Calculated properties

## AuPtSr2 (P4/mmm, no. 123)
r2SCAN meta-GGA results
absorptive part of the interband relative permittivity at 3 eV: 8.0
absorptive part of the interband relative permittivity at 5 eV: 4.1

## Al2InPd9 (P4/mmm, no. 123)
r2SCAN meta-GGA results
absorptive part of the interband relative permittivity at 3 eV: 12
absorptive part of the interband relative permittivity at 5 eV: 5.7

## PdIrGe2 (Pmn2_1, no. 31)
r2SCAN meta-GGA results
absorptive part of the interband relative permittivity at 0.5 eV: 6.3
absorptive part of the interband relative permittivity at 0.75 eV: 9.8
absorptive part of the interband relative permittivity at 1 eV: 17
absorptive part of the interband relative permittivity at 1.25 eV: 21
absorptive part of the interband relative permittivity at 1.5 eV: 24
absorptive part of the interband relative permittivity at 2 eV: 18

## CaPdSn (P-62m)
r2SCAN meta-GGA results
absorptive part of the interband relative permittivity at 3 eV: 8.9
absorptive part of the interband relative permittivity at 5 eV: 6.2